r2SCAN+rVV10 and r2SCAN predicts that Sr2AuBi (Fm-3m) has an αe of 0.224, a polaronic binding energy of a conduction electron of 3.3 meV, an electron effective mass including polaronic renormalisation of 0.15 m₀, a hole–LO-phonon Fröhlich coupling αh of 0.195, a binding energy of the hole polaron of 2.9 meV and a m_pol (holes) of 0.15 m₀. r²SCAN predicts that FLuS (R-3m, #166) has an αe of 2.06, a polaronic binding energy of a conduction electron of 86 meV, an electron effective mass including polaronic renormalisation of 0.88 m₀, a hole–LO-phonon Fröhlich coupling αh of 2.23, a binding energy of the hole polaron of 94 meV and a m_pol (holes) of 1.2 m₀.